First-principles data

Task: estimate the RPA@r2SCAN result for MoRu2Ni (P4/mmm).
Answer: enthalpy of formation 0.02 eV/atom

Q: What does r²SCAN give for Sc3Ni8Sn (R3m)?
A: The Im ε$_{inter}$ at ħω = 3 eV is 13 and the Im ε$_{inter}$ at ħω = 5 eV is 8.6.

Q: What does PET-OMat-S (machine-learned potential) give for NaIrS$_{2}$ (P$\bar{3}$m1, no. 164)?
A: The minimum optical phonon frequency ω$_{min}$ at the Γ point (imaginary modes negative) is 109.6 cm-1, the Tr(κ$_{L}$)/3 at 300 K is 14.21 W m-1 K-1, the in-plane (⊥ c) lattice thermal conductivity at 300 K is 20.16 W m-1 K-1, the κ$_{ph}$ ∥ c at 300 K is 2.312 W m-1 K-1 and the mean phonon thermal conductivity κ$_{ph}$ at 300 K, excluding phonon-isotope scattering is 14.32 W m-1 K-1.

Task: estimate the r²SCAN result for LiIrSb (P4/nmm, no. 129).
Answer: ⟨ε$_{2}$^inter⟩ (800–2500 nm) 7.2